First-principles data

formula  symmetry  system  functional  remark  result
tetragonal LaRuAl4Si2  P4/mmm  -  r2SCAN  -  density 4.60 g/cm³; energy above competing phases 5 meV/atom; cohesive energy 4.82 eV/atom; states at Fermi level 0.35 per eV per atom
La3YO6  R-3  Ti substituting for Y (site 1 of 2), 1 in 4  r²SCAN0  doubtful: the run may have ended in a false, metastable or unconverged electronic or spin state  calculated widest gap near the Fermi level 4.854 eV; calculated gap between filled and empty levels 0.000 eV
BaTiO3(100) (P4mm)/PdSe2(001) (Pbca)  -  -  r²SCAN+rVV10  -  work of separation 0.720 J/m²; shortest distance across 2.77 Å; interface dipole 0.244 eV
tetragonal RbPb2Ta3O10  P4/mmm  -  r2SCAN  -  electron mass (in the ab plane) 0.31 m_e
KLaHgBr6  P-31c  -  r²SCAN+rVV10  -  volume 36.2 Å³/atom
amorphous Si–N–O (40 at.% Si, 40 at.% N and 20 at.% O)  -  sodium interstitial defect, site average, Fermi energy at the valence-band edge, relative to body-centred cubic sodium  r2SCAN  the same calculation in HSE06 failed its lab check in oxides; a learned potential made the glass  formation energy (charge +1) -2.64 eV; formation energy (charge 0) 0.18 eV
rhombohedral AgVF6  R-3  gold at the silver position, sublattice concentration 1/4  HSE06  doubtful: it relaxed to a cell whose proportions differ from the given one's by over 8%  calculated widest gap near the Fermi level 2.155 eV; calculated gap between filled and empty levels 2.155 eV
CrO2(100) (P4_2/mnm)/MgO(100) (Fm-3m)  -  -  r²SCAN+rVV10 with HSE06 band edges  this method failed a lab check: a barrier's change between two metals on one substrate  electron barrier 5.33 eV; hole barrier 1.36 eV
triclinic Li2CoW2O8  P-1  -  r²SCAN+U  -  electron mass (at 11° from [101]) 3.9 m_e; electron mass (at 10° from the normal to the ac plane) 6.6 m_e; electron mass (at 7° from [10−1]) 31 m_e
trigonal YAlIrO6  P-31c  -  r²SCAN and HSE06  -  strongest infrared line 511 cm-1; strongest infrared line's intensity 4164 km/mol; total infrared intensity 9963 km/mol; highest polar longitudinal frequency 758 cm-1
tetragonal LaRh2In  P4/mmm  -  r2SCAN  -  shear modulus 29.8 GPa; Young's modulus 82.5 GPa; Poisson ratio 0.39; density 9.83 g/cm³; hydrostatic bulk modulus 120 GPa; universal anisotropy index 1.9
orthorhombic CaYCu4  Imm2  -  r2SCAN  -  plasma frequency 4.37 eV; rms Fermi velocity 4.97 ×10⁵ m/s; resistivity times mean free path 13.8 ×10⁻¹⁶ Ω m²; lowest plasma frequency 3.83 eV; highest plasma frequency 5.23 eV; resistivity times mean free path along best axis 10.5 ×10⁻¹⁶ Ω m²
rhombohedral Rb6ThF12  R-3  -  r2SCAN  -  net spin moment (with spin-orbit coupling) 2.00 μB per formula unit
cubic Sr6TaO8  Fm-3m  -  PBEsol  -  lowest optical phonon at the zone centre (negative if imaginary) 77.16 cm⁻¹
orthorhombic RbDy2CuSe4  Cmcm  300 K  r²SCAN+rVV10  -  cubic forces at classical thermal displacements percent of harmonic 21; four phonon percent of heat carrying phonons scattering 12; tunnelling percent of conductivity 7
scheelite-type YVO4  I4_1/a  uniaxial strain ∥ [001]: -4.5%, transverse dimensions constant  r2SCAN  doubtful  mean electron mass 3.35 m_e
cubic Ca4Al6O12S  I-43m  free carriers (electrons)  HSE06 + spin-orbit coupling  -  Seebeck coefficient at 600 K (doping 1e+18 per cm³) -478 μV/K; Seebeck coefficient at 600 K (doping 1e+19 per cm³) -283 μV/K; Seebeck coefficient at 600 K (doping 1e+20 per cm³) -113 μV/K
ScTaGe  I4/mmm  -  r2SCAN  -  calculated band gap 0.00 eV
monoclinic Cu3POSe3  Cm  free carriers (electrons)  r²SCAN + spin-orbit coupling  The undoped crystal's own electrons and holes change the coefficient by 10 μV/K or more up to 10¹⁸ per cm³ at 600 K and up to 10¹⁹ at 900 K, and the second set's often at heavier doping and lower temperature too. Those values hang on the gap, and on giving electrons and holes the same relaxation time. r2SCAN usually makes a gap too narrow. HSE06 gives these bands a gap of 1.28 eV  highest power factor over relaxation time (with a coefficient of at least 100 microvolt per K, 300 K) 2.4 ×10¹⁰ W/(m K² s); highest power factor over relaxation time (with a coefficient of at least 100 microvolt per K, 600 K) 24 ×10¹⁰ W/(m K² s)
orthorhombic TaNb6Mo  Cmmm  -  r2SCAN  -  colour CIELAB (L*) 80; colour CIELAB (a*) 1; colour CIELAB (b*) -1; colour CIELAB (C*) 1
trigonal Cs3TlMn2Cl8  P-3m1  -  r²SCAN+U+rVV10  -  distance to the next valence band of its spin 0.29 eV
orthorhombic Hf2Ru3Ir3  Pmmm  -  r2SCAN  -  absorption of a small sphere in water (400 to 700 nm) 15 μm²/μm³; absorption of a small sphere in water (700 to 1350 nm) 3.4 μm²/μm³
tetragonal Ba2IrO4  I4/mmm  -1% equibiaxial strain in (110)  HSE06  without LO-TO splitting  top optical phonon 594 cm-1
rhombohedral TlLuTe2  R-3m  iron at the lutetium position, Δμ at the growth limit of lowest defect ΔHf  r²SCAN+rVV10 with HSE06 band edges  further charges may be stable  formation energy with Fermi level at valence band top (charge -1) 0.45 eV; formation energy with Fermi level at valence band top (charge -2) 1.07 eV; formation energy with Fermi level at valence band top (charge -3) 2.17 eV
cubic NaFePd6  Fm-3m  -  r2SCAN  -  bulk modulus 148 GPa
Zr3Ni8Ga  R3m  -  r2SCAN  -  resistivity times mean free path along worst axis 18.4 ×10⁻¹⁶ Ω m²; spin polarisation of current 23 %
triclinic Ag5Al3  P1  -  r2SCAN  -  mean Bader basin volume (Ag) 19.0 Å³; mean Bader basin volume (Al) 12.2 Å³
trigonal SrPtSO6  P312  -  PBEsol  -  hole mass (harmonic mean over directions) 4.126 m_e; shear modulus (Hill average) 53.92 GPa; Young's modulus (Hill average) 141.4 GPa; elastic constant C11 267.9 GPa; elastic constant C12 143.5 GPa
cubic MnAl  Pm-3m  magnesium at the manganese position, sublattice concentration 1/16  r2SCAN  -  density of states within about 0.4 eV of the Fermi level 0.488 states/eV per atom; spin polarisation near the Fermi level -40.55 %; largest spin moment on one atom 3.431 μB
amorphous P0.05Se0.51S0.44  -  -  r²SCAN+rVV10  a learned potential made the glass; this method failed its lab check; its conductivities tend to be low  Allen-Feldman thermal conductivity (100 K) 0.118 W/(m K); Allen-Feldman thermal conductivity (150 K) 0.123 W/(m K); Allen-Feldman thermal conductivity (200 K) 0.125 W/(m K); Allen-Feldman thermal conductivity (250 K) 0.126 W/(m K); Allen-Feldman thermal conductivity (400 K) 0.127 W/(m K); Allen-Feldman thermal conductivity (500 K) 0.128 W/(m K)
Pr2Ir2O7  Fd-3m  -  r2SCAN  -  energy of formation -2.15 eV/atom
rhombohedral NiSnO3  R-3  uniaxial strain ∥ [11-20]: -2.25%, transverse dimensions constant  rigid-ion Morse (force field)  without LO-TO splitting  top optical phonon 779 cm-1